Formula  Symmetry  Theory  Remark  Result
orthorhombic NiSrF4  Cmc2_1  r2SCAN+U and HSE06  -  elastic constant (C11) 194 GPa; elastic constant (C12) 45.8 GPa; elastic constant (C13) 70.1 GPa; elastic constant (C22) 94.2 GPa; elastic constant (C23) 50.1 GPa; elastic constant (C33) 108 GPa
orthorhombic NiSc3Si2  Pnma  r²SCAN  -  elastic constant (C44) 79.0 GPa; elastic constant (C55) 54.4 GPa; elastic constant (C66) 80.3 GPa
orthorhombic In2Ba3P4  Pnnm  r2SCAN+rVV10  -  elastic constant (C11) 46.2 GPa; elastic constant (C12) 31.6 GPa; elastic constant (C13) 28.8 GPa; elastic constant (C22) 90.4 GPa; elastic constant (C23) 34.7 GPa; elastic constant (C33) 91.8 GPa
phosphammite (N2H9PO4)  -  r2SCAN+rVV10  -  elastic constant (C44) 15.2 GPa; elastic constant (C55) 8.8 GPa; elastic constant (C66) 13.3 GPa; elastic constant (C15) 0.2 GPa; elastic constant (C25) -1.8 GPa; elastic constant (C35) -3.6 GPa
monoclinic La5BaP6  C2/m  r2SCAN+rVV10  -  elastic constant (C11) 111 GPa; elastic constant (C12) 43.3 GPa; elastic constant (C13) 53.6 GPa; elastic constant (C22) 112 GPa; elastic constant (C23) 53.1 GPa; elastic constant (C33) 101 GPa
tetragonal InCuSe2  P-4m2  r2SCAN+rVV10  -  elastic constant (C11) 104 GPa; elastic constant (C12) 35.9 GPa; elastic constant (C13) 55.7 GPa; elastic constant (C33) 82.9 GPa; elastic constant (C44) 31.6 GPa; elastic constant (C66) 13.1 GPa
monoclinic TiCuAgS3  P2_1/m  r²SCAN  -  elastic constant (C44) 28.3 GPa; elastic constant (C55) 22.7 GPa; elastic constant (C66) 3.5 GPa; elastic constant (C15) -3.4 GPa; elastic constant (C25) 1.5 GPa; elastic constant (C35) 24.4 GPa
orthorhombic NbTi2C3  Pnma  r²SCAN  -  elastic constant (C11) 556 GPa; elastic constant (C12) 128 GPa; elastic constant (C13) 158 GPa; elastic constant (C22) 591 GPa; elastic constant (C23) 131 GPa; elastic constant (C33) 553 GPa
hexagonal CoCa6N5  P6_3/mcm  r²SCAN  -  elastic constant (C11) 157 GPa; elastic constant (C12) 60.1 GPa; elastic constant (C13) 36.1 GPa; elastic constant (C33) 167 GPa; elastic constant (C44) 24.6 GPa
tetragonal InAgGeTe4  I-4  r2SCAN+rVV10 and r2SCAN  -  elastic constant (C16) 1.1 GPa
SrRh2Zn2B  P4/mmm  r²SCAN  -  elastic constant (C11) 278 GPa; elastic constant (C12) 71.9 GPa; elastic constant (C13) 45.1 GPa; elastic constant (C33) 156 GPa; elastic constant (C44) 50.8 GPa; elastic constant (C66) 70.1 GPa
cubic Ni4HfSc  F-43m  r²SCAN  -  elastic constant (C11) 266 GPa; elastic constant (C12) 130 GPa; elastic constant (C44) 101 GPa
monoclinic V2Al2O7  C2/c  r2SCAN+U  -  elastic constant (C46) 6.0 GPa
tetragonal Pt3RhBa2Ge4  P-4m2  r²SCAN  elastically unstable  elastic constant (C11) 145 GPa; elastic constant (C12) 50.7 GPa; elastic constant (C13) 69.2 GPa; elastic constant (C33) 90.6 GPa; elastic constant (C44) 51.9 GPa; elastic constant (C66) -7.9 GPa
triclinic C18H24Au2Cl2N8P2  P-1  r2SCAN+rVV10  -  elastic constant (C24) -0.1 GPa; elastic constant (C25) -1.0 GPa; elastic constant (C26) -0.3 GPa; elastic constant (C34) 0.1 GPa; elastic constant (C35) -4.0 GPa; elastic constant (C36) -1.2 GPa
rhombohedral Al2PdMgSc4  R-3m  r²SCAN  -  elastic constant (C11) 152 GPa; elastic constant (C12) 51.9 GPa; elastic constant (C13) 34.3 GPa; elastic constant (C33) 177 GPa; elastic constant (C44) 35.3 GPa; elastic constant (C14) -15.7 GPa